1. Cu2HfTe2S (space group C2/m): r2SCAN shifted to the HSE06 gap theoretical absorption onset energy minus bandgap 0.35 eV, absorption coefficient at 589 nm from direct transitions 13 per μm, ideal solar cell efficiency η (thickness L = 0.5 μm, direct absorption) 8.1 %
2. Rb2SBr4I2 (space group C2/m): MACE-MPA-0 (machine-learned potential) lowest Γ-point phonon frequency excluding acoustic modes (imaginary reported as negative) 21.25 1/cm
3. ScZrFe4 (space group F-43m): r2SCAN meta-GGA modulus of rigidity (G) 81.0 GPa, Young's modulus of elasticity 202 GPa, Poisson's ratio ν 0.24, crystal density 6.76 g/cm³, B 131 GPa, universal anisotropy factor A_U 0.10
4. Y8GaP3Te4 (space group R-3m): r2SCAN+rVV10 DOS at the Fermi level 0.31 per eV per atom
5. La2PdS5 (space group Pc): PET-MAD, harmonic, on a structure that the potential relaxed and DFT didn't wavenumber of the lowest-lying q = 0 optical phonon computed with an ML potential (negative for an unstable mode) 13 1/cm, ω_max(Γ) (MLIP, no LO-TO splitting) 443 1/cm, lowest vibrational wavenumber among modes that double the unit cell (machine-learned force field, negative when imaginary) 6 1/cm, wavenumber of the largest imaginary mode from a machine-learned force field (written as negative, 0 if absent) 0 1/cm, upper limit of the phonon spectrum predicted by an ML potential 443 1/cm, ⟨ω_ph⟩ (ML potential) 192 1/cm
6. BaCa2MgAu4 (space group R-3m): r2SCAN meta-GGA nearest-neighbour bond length d(Mg–Au) 2.75 Å, nearest-neighbour bond length d(Ca–Au) 2.96 Å, nearest-neighbour bond length d(Ba–Au) 3.49 Å
7. Fe4Co8GaSi3 (space group Pm-3m): r2SCAN meta-GGA bulk modulus B 229 GPa
8. cesium tetraiodozincate (space group P21/m): DFT (PBEsol) V/N 45 Å³/atom
9. Bi2OTe2 (space group C2/m): rVV10 lowest Γ-point phonon frequency excluding acoustic modes (imaginary reported as negative) 33.04 1/cm
10. Nb3WMo3 (space group Fmm2), -0.75% uniaxial strain along [010]: r2SCAN meta-GGA cell parameter a 3.209 Å, unit cell dimension b 4.506 Å, lattice parameter c 32.08 Å, crystal density 10.75 g/cm³, average nearest-neighbor distance 2.743 Å, shortest Nb nearest-neighbour distance 2.766 Å
11. CaAsO3(001) (space group P-1), terminated by AsO2 over As, from the bulk band edges: HSE06 hybrid DFT conduction band minimum below the vacuum level 2.2 eV
12. Hf3ZrSn2C2 (space group P3m1): r2SCAN meta-GGA unscreened plasma energy of the conduction electrons 5.00 eV, minimum unscreened ħω_p over polarizations 3.37 eV, lowest plasmon energy 17.34 eV, α_s (opaque sample) 46 %, luminous transmittance of a 10 nm thick film 28 %, width of the photon-energy range with hyperbolic dispersion 0.00 eV